Computed values

Calculations on BaLa₂MnS₅ (1 0 2) (space group I4/mcm) (outermost layer La, subsurface S, from the bulk band edges) with DFT-HSE06 yield a surface electron affinity (EA) of 3.07 eV. Calculations on RbBa₂PaO₅ (space group Immm) with DFT-r2SCAN yield an average Bader volume of Rb of 28.3 Å3, an average Bader volume of Ba of 26.1 Å3, an average Bader volume of Pa of 15.6 Å3 and an average Bader volume of O of 17.3 Å3. Calculations on K₃GaSb₂ (space group Ibam) with r2SCAN+rVV10 yield a B_0 of 17 GPa. Calculations on Ca2CdIrO6 (space group R-3) with r2SCAN shifted to the HSE06 gap yield a n_⊥c (λ = 589 nm) of 3.01 and an index of refraction for c-polarized light (589 nm) of 3.05.